DFT results

Bi6O5F8 (P21/c) was studied in r2SCAN meta-GGA, where its elongation of the Wulff shape equals 1.017, its flatness of the equilibrium crystal habit equals 1.73, its percentage of total facet area from the dominant form in the equilibrium morphology equals 25 %, its ⟨γ⟩_Wulff equals 0.39 J m-2 and its formation energy of a 5 nm nanoparticle equals -2.016 eV/atom.
A copper substitutional on gallium (Cu_{Ga}) in GaZn2PN4 (P21) was studied in the study of a defect in HSE06 (with r2SCAN's lattice and size correction), where its depth of the defect donor level from the conduction band edge (HSE06 hybrid functional) equals 3.87 eV, its HSE06 acceptor ionisation energy of the defect, measured from the top of the valence band equals 0.71 eV and its deepest defect level from the nearest band edge (HSE06) equals 1.26 eV.
Ni3Zn2Ge (P-3m1) was studied in r2SCAN meta-GGA (remark: metallic, and in good metals electrons carry most of the heat), where its B/G equals 4.01, its longitudinal sound velocity equals 5.08 km s⁻¹, its sound velocity vT (shear mode) equals 2.20 km s⁻¹, its Debye-averaged speed of sound equals 2.48 km s⁻¹, its θD equals 325 K and its minimum lattice thermal conductivity equals 1.0 W/mK.
Within r2SCAN meta-GGA, the sodium manganese zirconium sulfide Na2MnZr2S6 (C2/m) is found to have an average spin moment ms per Mn site including the moments it induces of 5 μ_B.